Calculated properties

Task: estimate the r2SCAN result for a magnesium atom occupying an aluminum site (Mg_{Al}) in Al50N50 glass (average over sites, Fermi level at the valence band maximum, relative to hcp Mg and fcc Al metals) (remark: the same calculation in HSE06 failed its lab check in oxides; a learned potential made the glass).
Answer: formation energy of the defect with charge 0 2.41 eV and formation energy of the defect with charge -1 2.78 eV

Q: What does r2SCAN give for a titanium atom occupying a germanium site (Ti_{Ge}) in O66.67Ge33.33 glass (average over sites, Fermi level at the valence band maximum, chemical potentials set to ω-phase titanium and elemental germanium) (remark: the same calculation in HSE06 failed its lab check; a learned potential made the glass; only 3 of 6 sites gave a value)?
A: The formation energy of the defect with charge -2 is 3.75 eV.

Q: What does r2SCAN give for Si on In's site in amorphous In2O3 (mean over sites, Fermi level at the valence band's top, against Si and tetragonal In) (remark: the same calculation in HSE06 failed its lab check; a learned potential made the glass)?
A: The formation energy of the defect with charge +1 is -4.45 eV.

Task: estimate the r2SCAN result for a strontium atom occupying a hafnium site (Sr_{Hf}) in O66.67Hf33.33 glass (EF = E_VBM, μ_Sr = E(fcc Sr), μ_Hf = E(hcp Hf), energies per atom, average over sites) (remark: the same calculation in HSE06 failed its lab check; a learned potential made the glass).
Answer: formation energy of the defect with charge 0 5.79 eV, formation energy of the defect with charge -1 6.94 eV and formation energy of the defect with charge -2 7.45 eV